DFT results

compound & space group & case & method & remark & result \\
\hline
Cu$_2$MgSiSe$_3$S & #8 & V$_\text{Se}$ defect, site 2a at 0.64 0 0.23 & DD-RSH-CAM & - & ε(+2/0) − E$_v$ 0.95 eV; E$_c$ − ε(+2/0) 1.91 eV; acceptor ionization energy (0/-1) 2.29 eV; E$_c$ − ε(0/-1) 0.57 eV; ε(-1/-2) − E$_v$ 2.53 eV; E$_c$ − ε(-1/-2) 0.32 eV \\
SrBi$_6$V$_4$O$_{20}$ & #2 & p-type transport & HSE06+SOC & - & peak τ-scaled power factor σS²/τ at 300 K 8.6 ×10¹⁰ W/(m K² s); peak τ-scaled power factor σS²/τ at 600 K 8.5 ×10¹⁰ W/(m K² s) \\
Sc$_2$SnSeS$_3$ & #8 & - & PET-OMat-S (machine-learned potential) & - & aggregate shear-wave velocity V$_S$ 2.562 km s⁻¹; θ$_D$^el 291.1 K \\
YTaN$_2$O & #99 & - & HSE06 & - & density 7.444 g/cm3; average distance from each atom to its closest neighbor 2.008 Å; length of lattice vector a 3.894 Å; c 4.617 Å; average of the 4 shortest interatomic distances from the Y site 2.279 Å \\
Ca$_4$BiNTe & #63 & conduction-band electrons & HSE06+SOC & - & peak τ-scaled power factor σS²/τ at 300 K 2.8 ×10¹⁰ W/(m K² s); peak τ-scaled power factor σS²/τ at 600 K 9.1 ×10¹⁰ W/(m K² s); peak τ-scaled power factor σS²/τ at 900 K 19 ×10¹⁰ W/(m K² s) \\
Hf$_2$ON$_2$ & #139 & V$_\text{Hf}$ defect & r²SCAN with HSE06 band edges & further charges may be stable & number of singly occupied orbitals in the +4 charge state 0.00; number of singly occupied orbitals in the +2 charge state 0.00; number of singly occupied orbitals in the -3 charge state 1; number of singly occupied orbitals in the -4 charge state 0.00 \\
MgBeSi2As4 & I-4 & - & GW (G₀W₀@r²SCAN) & - & calculated E$_g$ 2.07 eV \\
K$_2$AuLiTe$_2$ & #12 & - & PET-OMat-S (machine-learned potential) & - & B$_0$ 12 GPa \\
Sr$_7$Pd$_2$Ag$_2$ & #44 & - & r2SCAN & - & length of lattice vector a 4.396 Å; b 16.79 Å; c 10.38 Å \\
InAl$_3$P$_4$ & #215 & - & r2SCAN & - & shear modulus μ 46.2 GPa; elastic modulus 117 GPa; Poisson's ratio σ 0.27; density 3.05 g/cm3; modulus of hydrostatic compression 84.5 GPa; universal elastic anisotropy (A$_U$) 0.53 \\
Ra$_2$ScTaO$_6$ & #225 & - & r²SCAN shifted to the HSE06 gap & - & optical absorption edge at 10 μm⁻¹ (direct transitions only) 5.21 eV; direct optical absorption coefficient α at λ = 589 nm 0.00 per μm; theoretical maximum power conversion efficiency of a 0.5 μm thick solar cell from direct absorption 0.0 % \\
Tl$_2$MgCr$_3$F$_{12}$ & #166 & - & r²SCAN+U & - & main component V$_{zz}$ of the EFG tensor at Tl -1.38 ×10²¹ V/m²; asymmetry parameter η of the Tl EFG tensor 0.00; main component V$_{zz}$ of the EFG tensor at Mg 0.29 ×10²¹ V/m²; asymmetry parameter η of the Mg EFG tensor 0.00; magnitude of C$_Q$(Mg) 1.39 MHz; highest nuclear quadrupole resonance frequency of magnesium 0.417 MHz \\
a-Zr$_{33.33}$O$_{66.67}$ & - & Ta$_\text{Zr}$ defect, mean over sites, Fermi level at the valence band's top, against bcc Ta and ω-Zr & r2SCAN & the same calculation in HSE06 failed its lab check; a learned potential made the glass & E$_f$ (q = +1) -0.70 eV; E$_f$ (q = 0) 2.86 eV; E$_f$ (q = -1) 6.68 eV \\
NaYbF$_4$ & #1 & - & r2SCAN & - & opposite-spin valence band edge below the VBM 0.98 eV; spin splitting between the conduction band edges 5.86 eV \\
In2SnO5 & Cmcm & - & r2SCAN & - & mean Bader effective charge Q$_B$ of In 1.99 e; mean Bader effective charge Q$_B$ of Sn 2.57 e; mean Bader effective charge Q$_B$ of O -1.31 e \\
ScSi contact on Si (110), with segregated Sn & - & - & r²SCAN with HSE06 band edges & this method failed its lab check & Φ$_{Bn}$ 0.45 eV; Φ$_{Bp}$ 0.67 eV \\
P4$_2$/mnm Ti$_2$N (110)/Pbam PbZrO$_3$ (011) interface & - & - & r²SCAN+rVV10 with HSE06 band edges & this method failed a lab check: a barrier's change between two metals on one substrate & Φ$_{Bn}$ 1.12 eV; Φ$_{Bp}$ 2.41 eV \\
Hf$_4$ZrZn & #123 & - & r2SCAN & - & average volume per atom 21.2 A^3/atom \\
Ag2CuAsS4 & I-4 & electrons & r²SCAN+SOC & The undoped crystal's own electrons and holes change the coefficient by 10 μV/K or more up to 10¹⁸ per cm³ at 600 K and up to 10¹⁹ at 900 K, and the second set's often at heavier doping and lower temperature too. Those values hang on the gap, and on giving electrons and holes the same relaxation time. r2SCAN usually makes a gap too narrow. HSE06 gives these bands a gap of 1.34 eV & thermoelectric power at 600 K and a carrier density of 1e+18 cm⁻³ -356 μV/K; thermoelectric power at 600 K and a carrier density of 1e+19 cm⁻³ -195 μV/K; thermoelectric power at 600 K and a carrier density of 1e+20 cm⁻³ -125 μV/K; thermoelectric power at 600 K and a carrier density of 1e+21 cm⁻³ -76 μV/K \\
CrBr2F2 & Cmmm & - & r²SCAN+SOC & - & Cr orbital moment for magnetization along the c axis 0.003 μ_B; Br orbital moment for magnetization along the c axis 0.005 μ_B \\
Ag$_2$CuSbS$_4$ & #121 & - & r2SCAN & - & linear strain along a (%) per 1% increase in volume 0.41; Δc/c (%) per 1% ΔV/V 0.19 \\
TaMn4Ru & F-43m & - & HSE06 & without LO-TO splitting & highest phonon wavenumber at q = 0 (without LO–TO splitting) 380 cm^-1 \\
CsPbI$_2$Br & #62 & - & vdW-DF-cx & - & E$_{form}$ -1.12 eV per atom \\
C$_{13}$H$_{11}$Cl$_2$CuN$_3$OS & #2 & - & r²SCAN+rVV10 & - & average electron effective mass 13.00 m0 \\